DFT results

indium tantalum nitride (InTa3N6) (R3, #146) was studied in r²SCAN, where its density equals 10.32 g/cm³, its energy above the convex hull of competing phases equals 106 meV atom⁻¹ and its cohesive energy per atom equals 6.43 eV per atom. Within PET-OMat-S+D3(BJ) (machine-learned potential), beta-SeO2 (Pmc21) (+1.6% biaxial strain in the (001) plane) is found to have a lowest ω_opt(Γ) (< 0 if imaginary) of 14.08 1/cm. Ba2SrB2S6 (C2/m, #12) was studied in r2SCAN and r2SCAN+rVV10, where its εs equals 12.0. tavorite LiFe(SO4)F (P-1) was studied in r2SCAN+U, where its 24 component of the elastic stiffness tensor in Voigt notation equals 9.8 GPa, its 25 component of the elastic stiffness tensor in Voigt notation equals -2.4 GPa, its 26 component of the elastic stiffness tensor in Voigt notation equals -12.4 GPa, its 34 component of the elastic stiffness tensor in Voigt notation equals -3.9 GPa, its 35 component of the elastic stiffness tensor in Voigt notation equals -6.2 GPa and its 36 component of the elastic stiffness tensor in Voigt notation equals -4.6 GPa. hexagonal V2AlC(10-10) deposited on TiO2(110) [P42/mnm] was studied in r2SCAN+rVV10 with HSE06 band edges (remark: this method failed a lab check: a barrier's change between two metals on one substrate), where its n-type SBH equals 0.418 eV and its p-type SBH equals 2.96 eV. Within r2SCAN with HSE06 band edges, a vacancy on the O sublattice in barium bismuth oxide (Ba2Bi2O5) (P21/c, #14) (4e position (0.31, 0.73, 0.96), grown under conditions most conducive to this defect) (remark: further charges may be stable) is found to have a defect formation energy ΔHD,q (q = +2, EF = EV) of -3.10 eV and a defect formation energy ΔHD,q (q = 0, EF = EV) of 0.98 eV. strontium gallium phosphide (SrGa2P2) (P63/mmc, #194) was studied in r²SCAN, where its bulk modulus K equals 68 GPa. Within r²SCAN, 6H-ZnS (evaluated at temperature T = 300 K) is found to have a percentage ratio of third-order to harmonic forces under classical thermal sampling of 21, a percentage contribution of four-phonon processes to the scattering of heat-carrying phonons of 18 and an off-diagonal contribution to lattice thermal conductivity in percent of 1. Within r²SCAN, MnPdPt4As (P4/mmm) is found to have an electric field gradient Vzz at Mn of -0.74 ×10²¹ V/m², a (Vxx − Vyy)/Vzz at the Mn site of 0.00, an absolute value of eQV_zz/h at the manganese nucleus of 5.92 MHz, a maximum manganese nuclear quadrupole resonance (NQR) frequency of 1.78 MHz, an electric field gradient Vzz at As of 2.65 ×10²¹ V/m² and a (Vxx − Vyy)/Vzz at the As site of 0.00. strontium zinc chloride (SrZnCl4) (I41/a, #88) was studied in HSE06+BSE, where its Eb (lowest direct exciton) equals 0.679 eV, its lowest bright exciton energy equals 5.243 eV and its BSE refractive index at 589 nm equals 1.913. Within r2SCAN+rVV10 with HSE06 band edges, a pyrite-type PtAs2(100)/rhombohedral RbSmO2(0001) stack (remark: 4f levels left out) is found to have a conduction band step from RbSmO2 to PtAs2 of -3.92 eV. Within r²SCAN, Ba5Au2Ga2 intermetallic (Cmce, #64) is found to have a volume per atom of 36.9 Å3/atom. Cu5Si (Cmmm) was studied in r²SCAN, where its 44 component of the elastic stiffness tensor in Voigt notation equals 98.2 GPa, its 55 component of the elastic stiffness tensor in Voigt notation equals 76.3 GPa and its 66 component of the elastic stiffness tensor in Voigt notation equals 96.2 GPa. Within r²SCAN, barium aluminum nitride (Ba3AlN3) (P21/c, #14) is found to have a magnetic moment per atom of 0.00 Bohr magnetons per atom. vanadium sulfide (V3S) (P42/nbc, #133) was studied in r²SCAN, where its lightness in the CIE L*a*b* color space equals 81, its a* value equals 0.00, its CIELAB b* (+ yellow, − blue) equals 3 and its chroma (C*ab) equals 3. Within r²SCAN, iron arsenide (Fe2As) (P4/nmm, #129) is found to have a minimum Fe–Fe interatomic distance of 2.49 Å and a nearest-neighbour Fe–As distance of 2.50 Å.